Computed values

| compound | space group | method | result |
|---|---|---|---|
| Ca₃Ir₂B | C2/c | r2SCAN+D3(BJ)-ATM | cell volume 518.5 Å³; number of formula units Z 4 |
| NaCl-type LuS | - | DFT (LDA) | cell volume (8 atoms) 145.5 Å³; volume per atom 18.19 Å³ |
| TlCu4Se3 | P4/mmm | PET-OMAD-S (machine-learned potential) | unit cell volume 148.4 Å³; number of formula units Z 1 |
| ZrMnIr | Cmcm | DFT-r2SCAN | unit-cell volume (Z = 8) 391.9 Å³; volume per atom 16.33 Å³ |
| URh₂Si₂ | I4/mmm | DFT-r2SCAN | unit cell volume 164.2 Å³; number of formula units Z 2 |
| Ca₂HfZrN₄ | R3̄m | DFT-r2SCAN | cell volume V (hexagonal axes) 315.1 Å³; number of formula units Z 3; volume per atom 13.13 Å³ |
| Cs₂CAs₂ | C2/m | DFT-HSE06 | cell volume 413.7 Å³; number of formula units Z 2 |
| Ta₅Ru | C2/m | PET-OMAD-S (machine-learned potential) | conventional cell volume 202.6 Å³; number of atoms in the cell 12 |
| Nb₃Ti₂Mo₂ | R3̄m | DFT-HSE06 | unit cell volume (hexagonal axes) 351.5 Å³; number of atoms in the cell 21; volume per atom 16.74 Å³ |
| Nb2MoCN2 | P3m1 | DFT-PBE | cell volume 64.49 Å³; number of atoms in the cell 6 |
| Ca3BN3 | P4/mmm | DFT-r2SCAN | unit-cell volume 102.1 Å³; number of formula units Z 1 |
| MnTa₃O₆ | Immm | r2SCAN+U | unit cell volume (Z = 4) 467.2 Å³ |